First-principles data

Calculations on Fr2TlCuF6 (Fm-3m) with r2SCAN meta-GGA yield a main component V_zz of the EFG tensor at Fr of 0.041 ×10²¹ V/m², a Fr-site field-gradient asymmetry parameter of 0.00, a main component V_zz of the EFG tensor at Tl of -0.64 ×10²¹ V/m², a Tl-site field-gradient asymmetry parameter of 0.00, a main component V_zz of the EFG tensor at Cu of 0.014 ×10²¹ V/m² and a Cu-site field-gradient asymmetry parameter of 0.00.
Calculations on rhombohedral Sc3In3TiS8 (R-3m, #166) with r2SCAN meta-GGA yield a main component V_zz of the EFG tensor at Sc of -0.80 ×10²¹ V/m², a Sc-site field-gradient asymmetry parameter of 0.60, a size of the Sc NMR quadrupolar coupling C_Q of 4.27 MHz, a frequency of the uppermost Sc NQR line of 0.881 MHz, a main component V_zz of the EFG tensor at In of -3.81 ×10²¹ V/m² and an In-site field-gradient asymmetry parameter of 0.18.
Calculations on monoclinic Er3CoSi3 (C2/m, #12) with r2SCAN meta-GGA yield a main component V_zz of the EFG tensor at Co of -4.84 ×10²¹ V/m², a Co-site field-gradient asymmetry parameter of 0.94, a size of the Co NMR quadrupolar coupling C_Q of 49.1 MHz and a frequency of the uppermost Co NQR line of 9.52 MHz.
With r2SCAN meta-GGA, we obtain for Ag2Au5Al3 (C2/c) a main component V_zz of the EFG tensor at Ag of 3.52 ×10²¹ V/m² and an Ag-site field-gradient asymmetry parameter of 0.69.
Calculations on monoclinic Li2EuGeO2S2 (C2, #5) with r2SCAN meta-GGA yield a main component V_zz of the EFG tensor at Li of -0.24 ×10²¹ V/m², a Li-site field-gradient asymmetry parameter of 0.87, a size of the Li NMR quadrupolar coupling C_Q of 0.228 MHz, a frequency of the uppermost Li NQR line of 0.128 MHz, a main component V_zz of the EFG tensor at Eu of -11.8 ×10²¹ V/m² and a Eu-site field-gradient asymmetry parameter of 0.12.
With r2SCAN meta-GGA, we obtain for monoclinic La8RuIrPd2 (P2/m, #10) a main component V_zz of the EFG tensor at Ru of -9.34 ×10²¹ V/m², a Ru-site field-gradient asymmetry parameter of 0.76, a size of the Ru NMR quadrupolar coupling C_Q of 104 MHz, a frequency of the uppermost Ru NQR line of 28.6 MHz, a main component V_zz of the EFG tensor at Pd of -16.9 ×10²¹ V/m² and a Pd-site field-gradient asymmetry parameter of 0.50.
With r2SCAN meta-GGA, we obtain for monoclinic SrRuF6 (C2, #5) a main component V_zz of the EFG tensor at Ru of 21.4 ×10²¹ V/m², a Ru-site field-gradient asymmetry parameter of 0.39, a size of the Ru NMR quadrupolar coupling C_Q of 238 MHz and a frequency of the uppermost Ru NQR line of 69.5 MHz.
Calculations on hexagonal ScInAl (P-6m2, #187) with r2SCAN meta-GGA yield a main component V_zz of the EFG tensor at Sc of -2.95 ×10²¹ V/m², a Sc-site field-gradient asymmetry parameter of 0.00, a size of the Sc NMR quadrupolar coupling C_Q of 15.7 MHz, a frequency of the uppermost Sc NQR line of 3.36 MHz, a main component V_zz of the EFG tensor at In of 9.22 ×10²¹ V/m² and an In-site field-gradient asymmetry parameter of 0.00.
With r2SCAN meta-GGA, we obtain for tetragonal TaAgAl2 (P4/mmm, #123) a main component V_zz of the EFG tensor at Ta of 18.8 ×10²¹ V/m², a Ta-site field-gradient asymmetry parameter of 0.00, a size of the Ta NMR quadrupolar coupling C_Q of 1444 MHz, a frequency of the uppermost Ta NQR line of 309 MHz, a main component V_zz of the EFG tensor at Ag of 2.13 ×10²¹ V/m² and an Ag-site field-gradient asymmetry parameter of 0.00.
With r2SCAN meta-GGA, we obtain for rhombohedral K3Tl3ZnF8 (R-3m, #166) a main component V_zz of the EFG tensor at Zn of 0.151 ×10²¹ V/m², a Zn-site field-gradient asymmetry parameter of 0.00, a size of the Zn NMR quadrupolar coupling C_Q of 0.447 MHz and a frequency of the uppermost Zn NQR line of 0.134 MHz.
With r2SCAN meta-GGA, we obtain for monoclinic La3Co2Cu4 (C2/m, #12) a main component V_zz of the EFG tensor at Co of 2.33 ×10²¹ V/m², a Co-site field-gradient asymmetry parameter of 0.06, a size of the Co NMR quadrupolar coupling C_Q of 23.7 MHz and a frequency of the uppermost Co NQR line of 5.07 MHz.
Calculations on HfTi4Ru (C2/m) with r2SCAN meta-GGA yield a main component V_zz of the EFG tensor at Hf of 13.0 ×10²¹ V/m², a Hf-site field-gradient asymmetry parameter of 0.42, a size of the Hf NMR quadrupolar coupling C_Q of 1063 MHz, a frequency of the uppermost Hf NQR line of 224 MHz, a main component V_zz of the EFG tensor at Ru of 4.83 ×10²¹ V/m² and a Ru-site field-gradient asymmetry parameter of 0.82.
Calculations on Ba3Al2HfO8 (P-3m1) with r2SCAN meta-GGA yield a main component V_zz of the EFG tensor at Al of -3.07 ×10²¹ V/m², an Al-site field-gradient asymmetry parameter of 0.00, a size of the Al NMR quadrupolar coupling C_Q of 10.9 MHz, a frequency of the uppermost Al NQR line of 3.26 MHz, a main component V_zz of the EFG tensor at Hf of -4.46 ×10²¹ V/m² and a Hf-site field-gradient asymmetry parameter of 0.00.
With r²SCAN+rVV10, we obtain for trigonal CsGaHfCl6 (P-31c, #163) a main component V_zz of the EFG tensor at Cl of 5.65 ×10²¹ V/m², a Cl-site field-gradient asymmetry parameter of 0.56, a size of the Cl NMR quadrupolar coupling C_Q of 11.2 MHz and a frequency of the uppermost Cl NQR line of 5.87 MHz.
With r2SCAN meta-GGA, we obtain for CaZrFe4Si4 (P4/mmm) a main component V_zz of the EFG tensor at Ca of -0.54 ×10²¹ V/m², a Ca-site field-gradient asymmetry parameter of 0.00, a size of the Ca NMR quadrupolar coupling C_Q of 0.534 MHz, a frequency of the uppermost Ca NQR line of 0.114 MHz, a main component V_zz of the EFG tensor at Zr of -2.02 ×10²¹ V/m² and a Zr-site field-gradient asymmetry parameter of 0.00.
With r2SCAN meta-GGA, we obtain for Ag2BeSnS4 (I-42m) a main component V_zz of the EFG tensor at Sn of 5.68 ×10²¹ V/m², a Sn-site field-gradient asymmetry parameter of 0.00, a main component V_zz of the EFG tensor at S of 12.9 ×10²¹ V/m², a S-site field-gradient asymmetry parameter of 0.67, a size of the S NMR quadrupolar coupling C_Q of 21.6 MHz and a frequency of the uppermost S NQR line of 11.6 MHz.